SrCa3Zn8 [R3m] | r2SCAN | interband contribution to ε2 at 0.5 eV: 66 | interband contribution to ε2 at 0.75 eV: 38 | interband contribution to ε2 at 1 eV: 31 | interband contribution to ε2 at 1.25 eV: 40 | interband contribution to ε2 at 1.5 eV: 25 | interband contribution to ε2 at 2 eV: 7.2
LaRh2Si2 [#139] | r2SCAN | interband contribution to ε2 at 3 eV: 13 | interband contribution to ε2 at 5 eV: 8.3
La3Mg2Ag3 [P63/mcm] | r2SCAN | interband contribution to ε2 at 0.5 eV: 85 | interband contribution to ε2 at 0.75 eV: 57 | interband contribution to ε2 at 1 eV: 37 | interband contribution to ε2 at 1.25 eV: 30 | interband contribution to ε2 at 1.5 eV: 27 | interband contribution to ε2 at 2 eV: 15
MoSb [#129] | r²SCAN+rVV10 | interband contribution to ε2 at 3 eV: 24 | interband contribution to ε2 at 5 eV: 14
Ni6AlSi [P4/mmm] | r2SCAN | interband contribution to ε2 at 3 eV: 8.7 | interband contribution to ε2 at 5 eV: 7.9
Y2Cu12Al5 [#166] | r2SCAN | interband contribution to ε2 at 3 eV: 10 | interband contribution to ε2 at 5 eV: 6.1
SrPd4Bi12 [#204] | r²SCAN+rVV10 | interband contribution to ε2 at 3 eV: 13 | interband contribution to ε2 at 5 eV: 4.9
PtCu5Zn6 [#71] | r2SCAN | interband contribution to ε2 at 3 eV: 9.5 | interband contribution to ε2 at 5 eV: 6.2